Computed values

With HSE06+SOC, we obtain for hole-type charge carriers in monoclinic Ba2ZnAsN (P21/m) a S at carrier concentration 1e+18 cm⁻³ and T = 300 K of 508 μV K⁻¹, a S at carrier concentration 1e+19 cm⁻³ and T = 300 K of 310 μV K⁻¹ and a S at carrier concentration 1e+20 cm⁻³ and T = 300 K of 117 μV K⁻¹.
Calculations on orthorhombic Sr2ScGeS5 (Cmc21) with r2SCAN meta-GGA yield an intraband plasma frequency of 2.20 eV, a root-mean-square Fermi velocity of 8.58 ×10⁵ m/s, a ρ0 × λ of 94.8 ×10⁻¹⁶ Ω m², a minimum plasma energy ħω_p of 0.10 eV, a plasma frequency along the direction where it is highest of 3.80 eV and a resistivity–mean free path product along the best axis of 32.3 ×10⁻¹⁶ Ω m².
With r2SCAN meta-GGA, we obtain for monoclinic manganese palladium antimonide (MnPd6Sb2) (C2/m) (remark: metallic, and in good metals electrons carry most of the heat) a B/G of 4.09, a compressional wave velocity of 4.17 km s⁻¹, a transverse speed of sound of 1.79 km s⁻¹, a mean sound speed of 2.02 km s⁻¹, a T_Debye of 237 K and a minimum lattice thermal conductivity κ_min of 0.67 W m⁻¹ K⁻¹.
Calculations on trigonal rubidium potassium niobium fluoride (RbKNbF6) (P-31c) with r2SCAN meta-GGA yield a net magnetization of 0.066 T.